DFT results

Compound & Space group & Functional & ε$_{∞}$ (scissor-corrected to the HSE06 gap) & Static dielectric constant ε$_{0}$ with a scissor correction to the HSE06 gap \\
\hline
zinc blende cadmium(II) selenide & No. 216 & PBEsol, with the gap widened to HSE06's & 6.3 & 9.5 \\
ordered Mg$_{0.25}$Zn$_{0.75}$Te & No. 121 & PBEsol, with the gap widened to HSE06's & 7.0 & 9.9 \\
Cd$_{4}$BeTe$_{5}$ (cadmium beryllium telluride) & No. 82 & PBEsol, with the gap widened to HSE06's & 7.2 & 10.2 \\
gamma-CuI & F-43m & PBEsol, with the gap widened to HSE06's & 5.3 & 6.5 \\